We ran r2SCAN meta-GGA on Sc₃Rh₃Ge₂As (P-62m) and found that its interband ε_2 at 0.5 eV is 30, its interband ε_2 at 0.75 eV is 24, its interband ε_2 at 1 eV is 21, its interband ε_2 at 1.25 eV is 19, its interband ε_2 at 1.5 eV is 21 and its interband ε_2 at 2 eV is 14.
We ran r2SCAN meta-GGA on Ca₄Bi₆O₁₃ (Amm2) and found that its C44 is 32.7 GPa, its C55 is 30.0 GPa and its C66 is 14.4 GPa.
We ran r2SCAN meta-GGA on the S-S pair (SO–SO) in monoclinic HfO₂ (P2₁/c) (remark: the host may rearrange around S_O–S_O(+8); S_O–S_O(+8) may not be converged; a level of S_O–S_O may be missing) and found that its metastable transition level ε(+8/+7) measured from the VBM is 0.36 eV.
When HfTi₂MnCo₈ (R3m) is calculated with r2SCAN meta-GGA (remark: metallic, and in good metals electrons carry most of the heat), the K/G is 2.57, the longitudinal wave velocity is 5.56 km/s, the sound velocity v_T (shear mode) is 2.82 km/s, the mean acoustic wave velocity is 3.16 km/s, the T_Debye is 404 K and the κ_ph,min is 1.1 W m-1 K-1.
When BiBO₃ (Pna2₁) is calculated with r2SCAN meta-GGA, the ferroelectric switching barrier (upper bound) is 1524 meV atom⁻¹, the upper bound on the ideal switching field is 1339 MV/cm and the energy of the nonpolar reference structure relative to the polar phase is 322 meV atom⁻¹.
We ran r2SCAN meta-GGA on YPt₂In₂ (P-3m1) and found that its volume-normalized absorption cross section of a small nanosphere in water (400–700 nm) is 14 μm²/μm³ and its volume-normalized absorption cross section of a small nanosphere in water (700–1350 nm) is 5.3 μm²/μm³.
When Ca₂Pd₄AgSb₃ (P-4m2) is calculated with r2SCAN meta-GGA, the modulus of elasticity in shear is 14.3 GPa, the E-modulus is 40.6 GPa, the Poisson ratio (ν) is 0.42, the volumetric mass density is 7.45 g/cc, the modulus of hydrostatic compression is 86.1 GPa and the A^U is 0.82.
We ran r2SCAN meta-GGA on SrCaAu (I4mm) and found that its ρλ along the worst axis is 17.0 ×10⁻¹⁶ Ω m².
We ran r2SCAN meta-GGA on LiLuF4 (P-42c) and found that its total magnetic moment per atom is 0.00 μB/atom.
When V₂Mo₆Cr (P-3m1) is calculated with r2SCAN meta-GGA, the ρλ along the worst axis is 8.86 ×10⁻¹⁶ Ω m².
We ran r²SCAN + spin-orbit coupling on Ca₃SiO (Imma) (remark: The undoped crystal's own electrons and holes change the coefficient by 10 μV/K or more up to 10¹⁸ per cm³ at 600 K and up to 10¹⁹ at 900 K, and the second set's often at heavier doping and lower temperature too. Those values hang on the gap, and on giving electrons and holes the same relaxation time. r2SCAN usually makes a gap too narrow. HSE06 gives these bands a gap of 0.58 eV) and found that its undoped Seebeck coefficient at 300 K is -39 μV/K, its undoped Seebeck coefficient at 600 K is 31 μV/K and its undoped Seebeck coefficient at 900 K is 47 μV/K.
When a Ba₃Al₃P₅(0001) slab (R-3c) (terminated by 3 Ba, with 3 P beneath, from the bulk band edges) is calculated with r²SCAN+rVV10, the surface ionization potential is 3.62 eV.
When Y2RhIr (P4/mmm) is calculated with r2SCAN meta-GGA, the main component V_zz of the EFG tensor at Y is -2.26 ×10²¹ V/m², the asymmetry parameter of the electric field gradient at Y is 0.45, the main component V_zz of the EFG tensor at Rh is -0.58 ×10²¹ V/m² and the asymmetry parameter of the electric field gradient at Rh is 0.00.
We ran a dielectric-dependent hybrid + spin-orbit coupling on SrZr0.25Ti0.75O3/AgSbO3 on SrTiO3(001) (remark: this method failed a lab check: barrier for electrons) and found that its conduction band offset E_c(AgSbO₃) − E_c(SrZr₀.₂₅Ti₀.₇₅O₃) is -2.234 eV.
When Sr2Pd2Ga3 (C2/m) is calculated with r2SCAN meta-GGA, the shortest Ga–Ga bond length is 2.49 Å, the NN Pd–Ga separation is 2.55 Å and the NN Sr–Pd separation is 3.16 Å.
We ran r²SCAN+rVV10 on a BaLa₂Te₄(001) slab (Cmcm) (BaTe-terminated, with Te beneath, from the bulk band edges) and found that its surface ionization potential is 5.12 eV.
We ran r2SCAN meta-GGA on Y₂RuPdZn (Imm2) and found that its volumetric mass density is 7.418 g/cc, its average nearest-neighbor distance is 2.698 Å, its length of lattice vector a is 4.127 Å, its lattice constant b is 8.302 Å, its c is 5.889 Å and its Pd-site bond length averaged over the 10 nearest neighbours is 2.905 Å.
In the lab, unstrained BaCu2S2 (α, Pnma) shows a band gap of 2.3 eV. We ran PBE0 on BaCu2S2 (I4/mmm) (+0.75% uniaxial strain along [110]) and found that its calculated direct gap E_g,dir is 1.617 eV.
When Ti₄AlBi₂ (I4/mcm) is calculated with r2SCAN meta-GGA, the mean atomic spin moment of titanium including its induced spin density is 0.96 Bohr magnetons.
We ran r2SCAN meta-GGA on a Zr₂Fe₃Si(0001) slab (P6₃/mmc) and found that its ΔE_ads(COOH) at the r²SCAN level is -2.55 eV, its ΔE_ads(HCOO) at the r²SCAN level is -3.81 eV and its ΔE_ad(COOH) − ΔE_ad(HCOO) from DFT with r²SCAN is 1.255 eV.
We ran GGA-PBEsol on Si replacing Al (Si_Al) (10-fold site) in ScV₄Al₈ (I4/mmm) (site fraction 1/16) (remark: doubtful: it relaxed to a cell whose proportions differ from the given one's by over 8%) and found that its substitutional energy is -0.59 eV.
When SrInGaF₆ (P312) is calculated with r2SCAN meta-GGA, the NN Ga–F separation is 1.91 Å, the NN Sr–F separation is 2.42 Å and the NN In–F separation is 2.77 Å.
When BiInO₂ (R-3m) is calculated with r2SCAN meta-GGA, the K_0 is 125 GPa.
We ran HSE06 hybrid DFT on a CoNb₂O₆(110) slab (Pbcn) (O-terminated, with O and CoNb beneath, from the bulk band edges) and found that its surface ionization potential is 7.01 eV.